Computed values

Crystal & Symmetry & Case & Method & Remark & Result \\
\hline
struvite-type KMgAsO4·6H2O & - & - & r2SCAN+rVV10 & - & electron effective mass 0.52 electron masses \\
BaFeN2 & Cmce & - & DFT (r2SCAN) & - & density 5.81 g/cm³; energy above competing phases -18 meV/atom; cohesive energy 4.65 eV/atom \\
Rb3Tl2US6 & C2/m & - & r2SCAN+rVV10 & - & electrons per atom (filled shells, Rb 4p) 6.0; band centre from the Fermi level (filled shells, Rb 4p) -10.71 eV; electrons per atom (filled shells, Tl 6s) 1.7; band centre from the Fermi level (filled shells, Tl 6s) -4.07 eV; electrons per atom (filled shells, Tl 6p) 1.1; electrons per atom (filled shells, U 6d) 2.9 \\
LaNiIn & P-62m & - & DFT (r2SCAN) & - & bulk modulus 77 GPa \\
Sc2TiPt3 & Immm & - & DFT (r2SCAN) & - & field gradient Vzz (Sc) -1.18 ×10²¹ V/m²; field gradient's asymmetry (Sc) 0.88; quadrupole coupling size (Sc) 6.26 MHz; highest NQR line (Sc) 1.23 MHz; field gradient Vzz (Ti) 2.43 ×10²¹ V/m²; field gradient's asymmetry (Ti) 0.28 \\
NaUO2(CO3) & Pmn21 & - & hybrid DFT (HSE06) & - & calculated band gap 3.4 eV \\
Ca3Pd7Sb4 & C2/m & - & DFT (r2SCAN) & - & formation energy -0.8 eV per atom \\
Mg2NiIn8 & P4/mmm & - & DFT (r2SCAN) & - & electrons per atom (filled shells, Ni 3d) 8.9; band centre from the Fermi level (filled shells, Ni 3d) -1.87 eV; electrons per atom (filled shells, In 5s) 1.2; band centre from the Fermi level (filled shells, In 5s) -5.31 eV; electrons per atom (filled shells, In 5p) 2.1; band centre from the Fermi level (filled shells, In 5p) -3.55 eV \\
TiWB3 & Cmcm & - & DFT (r2SCAN) & metallic, and in good metals electrons carry most of the heat & bulk over shear modulus 1.24; longitudinal sound speed 8.17 km/s; transverse sound speed 5.10 km/s; mean sound speed 5.62 km/s; Debye temperature 797 K; minimum lattice thermal conductivity 2.3 W/(m K) \\
TiPt2CoGe2 & P-6m2 & - & MACE-MPA-0 (machine-learned potential) & - & volume 14 Å³ per atom \\
SnN2S2 & C2/m & electrons & r2SCAN + SOC & - & highest power factor over relaxation time (300 K) 21 ×10¹⁰ W/(m K² s); highest power factor over relaxation time (600 K) 40 ×10¹⁰ W/(m K² s); highest power factor over relaxation time (900 K) 58 ×10¹⁰ W/(m K² s) \\
orthorhombic Pt3Si & - & - & r2SCAN + SOC & The undoped crystal's own electrons and holes change the coefficient by 10 μV/K or more up to 10²¹ per cm³ at 300 K, up to 10²¹ at 600 K and up to 10²¹ at 900 K, and the second set's often at heavier doping and lower temperature too. Those values hang on the overlap, and on giving electrons and holes the same relaxation time & undoped conductivity over relaxation time (a, 300 K) 74 ×10¹⁸ per Ω m s; undoped conductivity over relaxation time (a, 600 K) 83 ×10¹⁸ per Ω m s; undoped conductivity over relaxation time (a, 900 K) 94 ×10¹⁸ per Ω m s; undoped conductivity over relaxation time (b, 300 K) 130 ×10¹⁸ per Ω m s; undoped conductivity over relaxation time (b, 600 K) 140 ×10¹⁸ per Ω m s; undoped conductivity over relaxation time (b, 900 K) 150 ×10¹⁸ per Ω m s \\
La4O4S3 & Amm2 & - & DFT (r2SCAN) & - & density 5.38 g/cm³; energy above competing phases 1 meV/atom; cohesive energy 6.41 eV/atom \\
β-GaS & P63/mmc & S vacancy & r2SCAN+rVV10 with HSE06 band edges & further charges may be stable & emission width at 300 K (hole capture at charge -1) 0.36 eV \\
Sr2Ru2Ga2C & C2/m & - & DFT (r2SCAN) & - & mean interband ε2 from 800 to 2500 nm 22 \\
La2MgNiO6 & R-3 & point defect N(O), at the chemical potential limit most favorable to the defect & r2SCAN with HSE06 band edges & - & formation energy with Fermi level at valence band top (charge +2) 1.89 eV; formation energy with Fermi level at valence band top (charge +1) 3.17 eV; formation energy with Fermi level at valence band top (charge 0) 4.45 eV; formation energy with Fermi level at valence band top (charge -1) 6.38 eV \\
In2GaF6 & C2/m & - & DFT (r2SCAN) & - & absorption of a small sphere in water (400 to 700 nm) 28 μm²/μm³; absorption of a small sphere in water (700 to 1350 nm) 1.2 μm²/μm³ \\
delafossite CuCoO2 & R-3m & temperature: 600, bands: hse06, doping: 21 & Boltzmann transport at a constant relaxation time (r2SCAN's bands fitted to HSE06's, with spin-orbit coupling) & - & Seebeck coefficient with 10²¹ electrons per cm³ at 600 K from the bands alone -140 μV/K; conductivity mass with 10²¹ electrons per cm³ at 600 K 0.87 mₑ; complexity factor with 10²¹ electrons per cm³ at 600 K 5.7; peak power factor with electrons at 600 K for 10 fs 63.6 μW/(cm K²); peak power factor with electrons at 600 K for 10 fs along the best axis 68.5 μW/(cm K²); ratio of the best axis's peak power factor with electrons at 600 K to the worst axis's at that doping 1.1 \\
C4H10Cu2I2N2 & C2/c & - & r2SCAN+rVV10 & - & electron mass (at 5° from the normal to the bc plane) 0.38 m_e; electron mass (along b) 1.4 m_e; electron mass (at 5° from c) 1.6 m_e \\
La3IrPd2 & Cmmm & - & DFT (r2SCAN) & - & states at the Fermi level per eV per atom of its element (La 5d) 0.60; states at the Fermi level per eV per atom of its element (La 4f) 0.069; states at the Fermi level per eV per atom of its element (Ir 5d) 0.24; states at the Fermi level per eV per atom of its element (Pd 4d) 0.14 \\
β-Zr2N2S & - & negative charge carriers (e⁻) & HSE06 + SOC & - & Seebeck coefficient at 600 K (doping 1e+18 per cm³) -537 μV/K; Seebeck coefficient at 600 K (doping 1e+19 per cm³) -340 μV/K; Seebeck coefficient at 600 K (doping 1e+20 per cm³) -156 μV/K; Seebeck coefficient at 600 K (doping 1e+21 per cm³) -47 μV/K \\
AgCu4(AsO4)3 & C2/c & - & DFT (r2SCAN) & - & elastic constant (C44) 19.6 GPa; elastic constant (C55) 39.0 GPa; elastic constant (C66) 50.9 GPa; elastic constant (C15) 38.9 GPa; elastic constant (C25) 20.5 GPa; elastic constant (C35) 17.9 GPa \\
K2Na(CO3)(HCO3)·2H2O & Pnma & - & r2SCAN+rVV10 & - & mean Bader charge (K) 0.88 e; mean Bader charge (Na) 0.90 e; mean Bader charge (H) 0.62 e; mean Bader charge (C) 2.34 e; mean Bader charge (O) -1.31 e \\
SrMnGe2O6 & C2/c & - & r2SCAN+U & - & vibrational free energy (50 K) 67 meV/atom; vibrational free energy (100 K) 65 meV/atom; vibrational free energy (200 K) 55 meV/atom; vibrational free energy (298 K) 38 meV/atom; vibrational free energy (600 K) -51 meV/atom; vibrational free energy (1000 K) -225 meV/atom \\
TaWN2 & P-6 & - & DFT (r2SCAN) & doubtful & resistivity from phonons at 300 K (in the basal plane) 165.0 μΩ cm; resistivity from phonons at 300 K (along c) 67.47 μΩ cm; electron-phonon coupling constant λ 1.473; electrons' mean free path at 300 K 1.386 nm \\
WNiP & P-62m & (10-10) surface, ending in half a plane of WNiP over Ni & DFT (r2SCAN) & - & tensile surface stress averaged over directions 1.2 N/m \\
ilmenite-type manganese metagermanate & - & (0001) slab, Mn termination above 3 O & r2SCAN+U & - & moment within spheres of topmost atoms (Mn) 3.95 μB \\
FeCo3B2 & Fmm2 & - & DFT (r2SCAN) & - & density of states within about 0.2 eV of the Fermi level 0.431 states/eV per atom; spin polarisation near the Fermi level -49.86 %; largest spin moment on one atom 2.694 μB \\
Pd3RuO8 & R-3m & (01-12) surface & DFT (r2SCAN) & - & surface energy 0.9 J/m² \\
Y5GaS4 & I4/m & - & DFT (r2SCAN) & - & quadrupole coupling size (S) 1.39 MHz; highest NQR line (S) 0.793 MHz \\
Ba4ZrSe6 & R-3c & - & r2SCAN+rVV10 & - & elastic constant (C11) 69.7 GPa; elastic constant (C12) 27.9 GPa; elastic constant (C13) 25.5 GPa; elastic constant (C33) 94.1 GPa; elastic constant (C44) 28.9 GPa; elastic constant (C14) 0.7 GPa \\
DyZnTl & P63/mmc & - & DFT (r2SCAN) & - & states at Fermi level with spin-orbit coupling 0.46 per eV per atom \\